Simulation summary

Cd2Zn3Te5 (space group I-4m2) was studied in SOGGA, where its cell volume equals 599.8 Å³, its number of atoms in the cell equals 20 and its volume per atom equals 29.99 Å³.
Within N12, Zn₅MgSe₆ (space group Pmm2) is found to have a cell volume of 276.2 Å³ and a number of atoms in the cell of 12.
GeSe (space group R3̄m) was studied in DFT (r2SCAN), where its cell volume (hexagonal axes, Z = 6) equals 301.4 Å³.
Within r2SCAN+rVV10, WNb₂BaSe₆ (space group P6̄) is found to have a cell volume (10 atoms) of 252.9 Å³.
Within DFT (r2SCAN), TlAs (space group P-3m1) is found to have a cell volume of 108.9 Å³, a number of formula units Z of 2 and a volume per atom of 27.22 Å³.
Within r2SCAN+rVV10, AlMnCu₂ Heusler alloy (space group Fm3̄m) is found to have a cell volume of 204.0 Å³ and a number of formula units Z of 4.
C18H14BrNO2S (space group P-1) was studied in r2SCAN+rVV10, where its cell volume (Z = 2) equals 764.4 Å³ and its volume per atom equals 10.33 Å³.
Within r2SCAN+U, MnKCl₃ (space group Imma) is found to have a cell volume (Z = 4) of 635.6 Å³.